Crystal; Space group; Functional; Remark; Result
orthorhombic Ge3Te2Se; Pmmn, #59; r2SCAN with spin–orbit coupling; The undoped crystal's own electrons and holes change the coefficient by 10 μV/K or more up to 10¹⁹ per cm³ at 600 K and up to 10²⁰ at 900 K, and the second set's often at heavier doping and lower temperature too. Those values hang on the gap, and on giving electrons and holes the same relaxation time. r2SCAN usually makes a gap too narrow. HSE06 gives these bands a gap of 0.44 eV; "undoped conductivity over relaxation time (c, 300 K) 0.017 ×10¹⁸ per Ω m s; undoped conductivity over relaxation time (c, 600 K) 0.56 ×10¹⁸ per Ω m s; undoped conductivity over relaxation time (c, 900 K) 2.9 ×10¹⁸ per Ω m s"
BaSc2S4; Pnma; r2SCAN with spin–orbit coupling; -; "undoped conductivity over relaxation time (a, 900 K) 0.00015 ×10¹⁸ per Ω m s; undoped conductivity over relaxation time (b, 900 K) 0.00032 ×10¹⁸ per Ω m s; undoped conductivity over relaxation time (c, 900 K) 0.00014 ×10¹⁸ per Ω m s"
orthorhombic La2SnS5; Pbam, #55; HSE06 with spin–orbit coupling; -; "undoped conductivity over relaxation time (300 K) 1.5e-05 ×10¹⁸ per Ω m s; undoped conductivity over relaxation time (600 K) 0.013 ×10¹⁸ per Ω m s; undoped conductivity over relaxation time (900 K) 0.16 ×10¹⁸ per Ω m s"
tetragonal MgZrN2; I41/amd, #141; r2SCAN with spin–orbit coupling; The undoped crystal's own electrons and holes change the coefficient by 10 μV/K or more up to 10¹⁸ per cm³ at 900 K, and the second set's often at heavier doping and lower temperature too. Those values hang on the gap, and on giving electrons and holes the same relaxation time. r2SCAN usually makes a gap too narrow. HSE06 gives these bands a gap of 1.57 eV; "undoped conductivity over relaxation time (a, 600 K) 0.00049 ×10¹⁸ per Ω m s; undoped conductivity over relaxation time (a, 900 K) 0.024 ×10¹⁸ per Ω m s; undoped conductivity over relaxation time (c, 600 K) 0.00013 ×10¹⁸ per Ω m s; undoped conductivity over relaxation time (c, 900 K) 0.0064 ×10¹⁸ per Ω m s"
monoclinic molybdenum trioxide; Pc, #7; r2SCAN with spin–orbit coupling; -; "undoped conductivity over relaxation time (best conducting, 900 K) 0.0013 ×10¹⁸ per Ω m s; undoped conductivity over relaxation time (second, 900 K) 0.00075 ×10¹⁸ per Ω m s; undoped conductivity over relaxation time (third, 900 K) 1.6e-06 ×10¹⁸ per Ω m s"
beta-arsenic telluride; R-3m, #166; r2SCAN with spin–orbit coupling; The undoped crystal's own electrons and holes change the coefficient by 10 μV/K or more up to 10¹⁸ per cm³ at 300 K, up to 10¹⁹ at 600 K and up to 10²⁰ at 900 K, and the second set's often at heavier doping and lower temperature too. Those values, of which some even have their sign reversed, hang on the gap, and on giving electrons and holes the same relaxation time. r2SCAN usually makes a gap too narrow. HSE06 gives these bands a gap of 0.38 eV; "undoped conductivity over relaxation time (300 K) 0.059 ×10¹⁸ per Ω m s; undoped conductivity over relaxation time (600 K) 1.4 ×10¹⁸ per Ω m s; undoped conductivity over relaxation time (900 K) 5.3 ×10¹⁸ per Ω m s"
monoclinic BiTeSe3; P21/m, #11; r2SCAN with spin–orbit coupling; The undoped crystal's own electrons and holes change the coefficient by 10 μV/K or more up to 10²¹ per cm³ at 300 K, up to 10²¹ at 600 K and up to 10²¹ at 900 K, and the second set's often at heavier doping and lower temperature too. Those values, of which some even have their sign reversed, hang on the overlap, and on giving electrons and holes the same relaxation time. r2SCAN can close a real gap. HSE06 gives these bands no gap; "undoped conductivity over relaxation time (300 K) 79 ×10¹⁸ per Ω m s; undoped conductivity over relaxation time (600 K) 80 ×10¹⁸ per Ω m s; undoped conductivity over relaxation time (900 K) 81 ×10¹⁸ per Ω m s"
defect chalcopyrite zinc indium telluride; -; r2SCAN with spin–orbit coupling; -; "undoped conductivity over relaxation time (600 K) 5.3e-05 ×10¹⁸ per Ω m s; undoped conductivity over relaxation time (900 K) 0.0046 ×10¹⁸ per Ω m s"